DFT results

crystal  symmetry  functional  remark  result  experiment
monoclinic PaSbO5  C2/c  r2SCAN  -  ρ_calc 7.25 g/cm³; formation energy with respect to competing phases -70 meV atom⁻¹; cohesive energy 5.96 eV/atom  -
amorphous Zn0.46In0.31Al0.23O1.27  -  r2SCAN+rVV10  a learned potential made the glass  volumetric mass density 5.463 g/cm³; Young's modulus 105.078 GPa; cation coordination number (mean) 4.685; mean bond distance 2.010 Å; per-atom formation energy -2.021 eV/atom  -
Y2PtGe  P21/m  PBEsol  -  ρ_calc 8.35 g/cm³; formation energy with respect to competing phases -2 meV atom⁻¹; total DOS at the Fermi energy 0.27 per eV per atom  -
tetragonal AuWTa2  P4/nmm  PBEsol  -  ρ_calc 18.28 g/cm³; formation energy with respect to competing phases 23 meV atom⁻¹; total DOS at the Fermi energy 0.56 per eV per atom  -
inverse Heusler CoTi2Si  -  r2SCAN  -  ρ_calc 5.658 g/cm³; average nearest-neighbour interatomic distance 2.592 Å; unit-cell edge length a 5.987 Å; mean distance between the silicon site and the 8 closest atoms 2.592 Å  -
rhombohedral NbLa6O12  R-3  r2SCAN  -  ρ_calc 6.08 g/cm³  -
amorphous Zr0.35Ta0.28Nb0.27Ge0.1O2.275  -  r2SCAN+rVV10  a learned potential made the glass  density d 5.72 g/cm³  -
Cr3Co7Ga6  P-4m2  r2SCAN  -  ρ_calc 8.64 g/cm³; cohesive energy 3.89 eV/atom; total DOS at the Fermi energy 0.51 per eV per atom  -
wurtzite-stannite CdCu2SiS4  -  HSE06  -  ρ_calc 4.22 g/cm³; formation energy with respect to competing phases -31 meV atom⁻¹  density 4.258 g/cm³ (wurtz-stannite, 300 K, X-ray)
amorphous Hf0.48Al0.3Zr0.22O1.85  -  r2SCAN+rVV10  a learned potential made the glass  volumetric mass density 7.093 g/cm³; Young's modulus 145.290 GPa; cation coordination number (mean) 5.962; mean bond distance 2.049 Å; per-atom formation energy -3.566 eV/atom  -
monoclinic AgGeNbO5  C2/c  r2SCAN  -  ρ_calc 5.59 g/cm³  -
C10H7F3O3  P-1  r2SCAN+rVV10  -  ρ_calc 1.74 g/cm³  -